DFT results

We ran r²SCAN on Mg2ZrIr3 in Cmmm and found that its G is 88.6 GPa, its Young's modulus is 227 GPa, its Poisson's ratio is 0.28, its mass per unit volume is 12.6 g cm⁻³, its bulk modulus −V(∂P/∂V) is 176 GPa and its elastic anisotropy index Aᵁ is 0.14.

When 2H-NbS2 (ε_[11-20] = +3%, uniaxial) is calculated with rVV10, the electronic density of states near the Fermi level (within about 0.2 eV) is 0.984 states/eV per atom, the strain energy per atom is 7.515 meV atom⁻¹ and the tension-positive uniaxial stress is 3.937 GPa.

We ran r²SCAN+rVV10 on La4P3S in Cmmm and found that its B_0 is 81 GPa.

When interstitial H in kotulskite (PdTe) in P63/mmc is calculated with r²SCAN, the H binding energy (one added atom) is -0.89 eV and the change in cell volume induced by one extra hydrogen atom is 8.8 Å³.

When Gd(NO3)(OH)2 in P21 is calculated with PBEsol, the cell length b is 3.699 Å and the unit-cell parameter c is 7.675 Å.

When Cd2Al2Se3Te2 in P-3m1 (at the lattice parameters of Mg2Al2Se3Te2) is calculated with LDA+U, the min. optical phonon freq. at Γ (imag. as negative) is 28.65 cm^-1.

When HfSc2Pt2Ag3 in Amm2 (at a pressure of 10 GPa) is calculated with MACE-MPA-0 (machine-learned potential), the volume per atom is 17.7 A^3/atom.

When KVCl4 in I41/amd is calculated with r²SCAN+U+rVV10, the hole effective mass in the ab plane is 11 m_e and the hole mass parallel to the c-axis is 12 m_e.

When Gd2Ge2O7 in P1 is calculated with HSE06, the calculated minimum direct band gap is 5.21 eV.

When NaBa2InTe3 in R3m is calculated with r²SCAN, the mass per unit volume is 4.66 g cm⁻³, the formation energy ΔE_cp relative to the most competing phases is 89 meV atom⁻¹ and the atomisation energy per atom is 3.49 eV atom⁻¹.

When Sr2UF8 in C2/m is calculated with HSE06, the size of the largest magnetic moment inside any uranium atomic sphere is 1.67 μB.

When BaSrCeZrO6 in P-1 is calculated with r²SCAN, the absolute value of the nuclear quadrupole coupling constant of strontium is 50.1 MHz and the position of the highest-frequency peak in the strontium NQR spectrum is 8.30 MHz.

We ran HSE06 on K2Ti4O9 in C2/m and found that its ε_s is 18.9.

When c-BN(110) covered by ScSi is calculated with r²SCAN with HSE06 band edges (remark: this method failed its lab check), the Schottky barrier to the conduction band is 2.64 eV and the Schottky barrier to the valence band is 3.14 eV.

We ran r²SCAN+U+rVV10 on NH4Fe(HCO2)Cl2 in C2/c and found that its conduction-band density-of-states effective mass is 6.5 m_e, its effective density of states in the conduction band at 300 K is 4.2e+20 cm^-3, its spacing of the two lowest conduction bands in the spin channel of the CBM is 0.07 eV, its opposite-spin CB edge relative to the overall CB minimum is 0.70 eV, its valence-band hole effective mass is 31 m_e and its hole DOS mass m_dh is 19 m_e.

When cubic SrCl2(111) contacted by hexagonal Nb2GaC(0001) is calculated with r²SCAN+rVV10 with HSE06 band edges (remark: this method failed a lab check: a barrier's change between two metals on one substrate), the Schottky barrier to the conduction band is 2.01 eV and the Schottky barrier to the valence band is 4.64 eV.